DFT results

Crystal	Space group	Case	Method	Remark	Result
La₃CuZrS₇	P6₃	-	r2SCAN	-	hole effective mass (harmonic mean over directions) 1.591 m_e; Hill shear modulus 16.63 GPa; Young's modulus E in the Hill approximation 45.42 GPa; second-order elastic constant C11 83.61 GPa; second-order elastic constant C12 38.44 GPa
InAlBP₃	Cm	-	r2SCAN	-	hole effective mass (harmonic mean over directions) 0.290 m_e
LaBiIn2O6	Imm2	-	SCAN	doubtful	hole effective mass (harmonic mean over directions) 3.750 m_e
Na2TlNbO4	I-42m	+2% biaxial strain in the (110) plane	LDA	-	hole effective mass (harmonic mean over directions) 2.097 m_e; E_strain 1.822 meV per atom; average in-plane stress (tensile positive) 0.931 GPa
Li4Sr2AsPH2	Amm2	-	vdW-DF-cx	-	hole effective mass (harmonic mean over directions) 0.399 m_e; energy relative to the composition-weighted average of Li₂SrAsH and Li₂SrPH in their Cmcm forms 1.372 meV per atom
Cs₂Ag₃I₂Br₃	C2/m	-	r2SCAN	doubtful	hole effective mass (harmonic mean over directions) 1.972 m_e
CaAuO₂	C2/m	-	rVV10	-	hole effective mass (harmonic mean over directions) 0.559 m_e
GeSi₁₁	P4̄m2	-	TASK	-	hole effective mass (harmonic mean over directions) 0.202 m_e
Bi₅SbS₂Te₇	Cm	-	r2SCAN+D3(BJ)	-	hole effective mass (harmonic mean over directions) 0.304 m_e
KMgRhH₆	F4̄3m	-	mBEEF	doubtful	hole effective mass (harmonic mean over directions) 2.200 m_e
Zn₃SeTe₂	C222	-	r2SCAN	doubtful	hole effective mass (harmonic mean over directions) 0.340 m_e
Li₂Bi₂ZrO₄Se₂	I4/mmm	-	LDA+U	-	hole effective mass (harmonic mean over directions) 0.651 m_e
C10H10Ru	Pnma	+1.5% shear strain between [100] and [001]	TASK	doubtful	hole effective mass (harmonic mean over directions) 6.163 m_e
ordered MgMnS₁.₅Se₀.₅	R3m	-	r2SCAN	not the ground state	hole effective mass (harmonic mean over directions) 0.519 m_e; maximum site-projected spin moment 4.430 μ_B
ordered In₀.₆Al₀.₄P₀.₈Sb₀.₂	R3m	-	r2SCAN+D3(BJ)	-	hole effective mass (harmonic mean over directions) 0.267 m_e
Cs₂Ag₂HfSe₂S₂	C2	-	EV93	-	hole effective mass (harmonic mean over directions) 0.951 m_e